Simulation summary

Crystal; Space group; Functional; Remark; B/G; Longitudinal wave velocity [km/s]; vt [km/s]; Average elastic wave velocity vm [km/s]; Debye temperature TD [K]; Minimum lattice thermal conductivity [W/(m K)]
Nb8Ni; I4/mmm; r2SCAN; metallic, and in good metals electrons carry most of the heat; 4.12; 5.27; 2.26; 2.55; 294; 0.82
CrNbMoO6; C2/c; r2SCAN+U; -; 2.43; 7.82; 4.03; 4.51; 605; 1.8
monoclinic Ba₃B₆O₁₁(OH)₂; Pc, monoclinic; r2SCAN; -; 2.18; 5.62; 3.00; 3.35; 441; 1.3
rhombohedral MgCu₈In₃; R3m, rhombohedral; r2SCAN; metallic, and in good metals electrons carry most of the heat; 2.36; 4.66; 2.42; 2.71; 332; 0.89
orthorhombic V₆RuRh; Cmmm, orthorhombic; r2SCAN; metallic, and in good metals electrons carry most of the heat; 2.57; 6.68; 3.38; 3.79; 478; 1.3
rhombohedral niobium titanium phosphate; R3c, rhombohedral; r2SCAN; -; 2.15; 7.27; 3.89; 4.35; 538; 1.4
tetragonal Ba₂Pd₄InGe₃; P-4m2, tetragonal; r2SCAN; metallic, and in good metals electrons carry most of the heat; 3.64; 3.72; 1.67; 1.88; 200; 0.50
tetragonal NdBi₂O₄Cl; P4/mmm, tetragonal; r2SCAN; -; 2.10; 3.90; 2.10; 2.35; 269; 0.67